Computed values

Crystal, Symmetry, Method, Result, expt.
In7Te10, R32, r2SCAN+rVV10, energy above hull (E_hull) 0.0 meV/atom; cohesive energy Ec 2.99 eV/atom; density 5.59 g cm⁻³; formation energy per atom including spin-orbit coupling -0.420 eV/atom, -
Yb6NpO12, "R-3, rhombohedral", r2SCAN+U, energy above hull (E_hull) 0.0 meV/atom; density 9.60 g cm⁻³, -
Hg3TeCl4, "Pbca, orthorhombic", r2SCAN+rVV10, energy above hull (E_hull) 0.0 meV/atom; cohesive energy Ec 1.99 eV/atom; density 6.61 g cm⁻³; formation energy per atom including spin-orbit coupling -0.734 eV/atom, Hg3TeCl4 (orthorhombic): density = 6.52 g/cm³
SrGa2Ge2O8, "P21/c, monoclinic", r2SCAN, energy above hull (E_hull) 0.0 meV/atom; cohesive energy Ec 5.13 eV/atom; density 4.33 g cm⁻³, -
Pb2CoPuO8, P2/m, r2SCAN, energy above hull (E_hull) 126 meV/atom; cohesive energy Ec 4.56 eV/atom; density 9.06 g cm⁻³; formation energy per atom including spin-orbit coupling -1.518 eV/atom, -
KTaBr6, "F-43m, cubic", r2SCAN+rVV10, energy above hull (E_hull) 26 meV/atom; cohesive energy Ec 3.55 eV/atom; density 4.20 g cm⁻³; formation energy per atom including spin-orbit coupling -1.276 eV/atom, -
Cu3VTeS3, R3m, r2SCAN, energy above hull (E_hull) 0.0 meV/atom; cohesive energy Ec 4.05 eV/atom; density 4.64 g cm⁻³; formation energy per atom including spin-orbit coupling -0.615 eV/atom, -
beta-AgGaO2, -, r2SCAN, energy above hull (E_hull) 89 meV/atom; cohesive energy Ec 4.18 eV/atom; density 6.39 g cm⁻³, -
Zr3Pt3Sb4, "I-43d, cubic", r2SCAN, energy above hull (E_hull) 64 meV/atom; cohesive energy Ec 5.34 eV/atom; density 10.61 g cm⁻³; formation energy per atom including spin-orbit coupling -0.893 eV/atom, -
RbAsClF3, "P-1, triclinic", r2SCAN, energy above hull (E_hull) 0.0 meV/atom; cohesive energy Ec 3.56 eV/atom; density 3.39 g cm⁻³, -
Li2CeScSe4, "P2/m, monoclinic", r2SCAN, energy above hull (E_hull) 29 meV/atom; cohesive energy Ec 4.51 eV/atom; density 4.63 g cm⁻³, -
BaGa2O4, Cmc21, r2SCAN, energy above hull (E_hull) 0.0 meV/atom; cohesive energy Ec 5.18 eV/atom; density 5.29 g cm⁻³, -
AgPu2O8, C2/m, r2SCAN, energy above hull (E_hull) 169 meV/atom; cohesive energy Ec 4.74 eV/atom; density 7.45 g cm⁻³; formation energy per atom including spin-orbit coupling -1.900 eV/atom, -
RbLaPtO3, "C2/m, monoclinic", r2SCAN, energy above hull (E_hull) 28 meV/atom; cohesive energy Ec 5.29 eV/atom; density 7.54 g cm⁻³; formation energy per atom including spin-orbit coupling -2.139 eV/atom, -
PbHg2UO6, "R-3, rhombohedral", r2SCAN, energy above hull (E_hull) 91 meV/atom; cohesive energy Ec 4.30 eV/atom; density 9.95 g cm⁻³; formation energy per atom including spin-orbit coupling -1.663 eV/atom, -
BaSrHfZrO6, "P21, monoclinic", r2SCAN, energy above hull (E_hull) 12 meV/atom; cohesive energy Ec 6.90 eV/atom; density 6.87 g cm⁻³; formation energy per atom including spin-orbit coupling -3.611 eV/atom, -
C11H14O4, "P21, monoclinic", r2SCAN+rVV10, energy above hull (E_hull) 192 meV/atom; cohesive energy Ec 4.76 eV/atom; density 1.48 g cm⁻³, -
Sr3BCNCl2, "Pnma, orthorhombic", r2SCAN, energy above hull (E_hull) 0.0 meV/atom; cohesive energy Ec 4.89 eV/atom; density 3.54 g cm⁻³, -
Ba2NpZrO6, "C2/m, monoclinic", r2SCAN, energy above hull (E_hull) 11 meV/atom; cohesive energy Ec 6.62 eV/atom; density 7.28 g cm⁻³; formation energy per atom including spin-orbit coupling -3.506 eV/atom, -
Li2Cr3WO8, Cc, r2SCAN+U, energy above hull (E_hull) 19 meV/atom; density 5.69 g cm⁻³, -
Ni(PF6)2, "P-1, triclinic", r2SCAN+U+rVV10, energy above hull (E_hull) 21 meV/atom; density 3.59 g cm⁻³, -
Ag2U3S8, C2/m, r2SCAN+rVV10, energy above hull (E_hull) 75 meV/atom; cohesive energy Ec 4.99 eV/atom; density 6.18 g cm⁻³; formation energy per atom including spin-orbit coupling -1.235 eV/atom, -
MnTcBr6, "P-31m, trigonal", r2SCAN+U+rVV10, energy above hull (E_hull) 29 meV/atom; density 4.50 g cm⁻³, -
KScSeS, R3m, r2SCAN, energy above hull (E_hull) 6 meV/atom; cohesive energy Ec 4.54 eV/atom; density 3.30 g cm⁻³, -